compound  space group  functional  result
Mg2Si2P3As  C2  PET-OMat-S (machine-learned potential)  cell volume (16 atoms) 349.9 Å³; volume per atom 21.87 Å³
Pb2Sn2SeS2Te  Cm  DFT (r2SCAN)  unit cell volume 459.4 Å³; number of formula units Z 2
tetragonal LiLuF4  -  DFT (r2SCAN)  volume of the unit cell (24 atoms) 274.3 Å³; volume per atom 11.43 Å³
Ru2PtCu2Al3  Cmm2  DFT-PBEsol  unit-cell volume (Z = 2) 214.1 Å³; volume per atom 13.38 Å³
Mg3ZnO4  Pm-3m  SevenNet-l3i5 (machine-learned potential)  unit cell volume 78.33 Å³; number of formula units Z 1
Hg2CdTe3  P-3m1  BEEF-vdW  unit cell volume (Z = 1) 181.5 Å³; volume per atom 30.24 Å³
WMo  Cmmm  PET-MAD-S 1.6 (machine-learned potential)  conventional cell volume 63.44 Å³; number of atoms in the cell 4
Hf2Zr4GaSb2  Amm2  DFT-PBEsol  conventional cell volume 379.2 Å³; number of formula units Z 2
anatase HfO2  I41/amd  MACE-MPA-0 (machine-learned potential)  unit cell volume (12 atoms) 171.0 Å³; volume per atom 14.25 Å³
BaSr5Sn2Te8  Amm2  PET-OMAD-S (machine-learned potential)  volume of the unit cell 1149 Å³; number of formula units Z 2
Sr3Zr4Sn(AsO4)8  Cm  r2SCANh  unit cell volume (Z = 2) 1471 Å³
InSb-I  -  PBE+D3  conventional cell volume (8 atoms) 287.9 Å³
CaTiO3  R-3c  r2SCAN+U  cell volume V (hexagonal axes) 337.2 Å³; number of atoms in the cell 30
MgPb2SnSe4  C2/m  DFT (r2SCAN)  conventional cell volume (Z = 2) 428.0 Å³
Zr2HfNbSe8  C2/m  rVV10  volume of the conventional unit cell (Z = 2) 600.0 Å³
Au2AsPO8  P-4  WC  cell volume V 159.5 Å³; number of atoms in the cell 12; volume per atom 13.29 Å³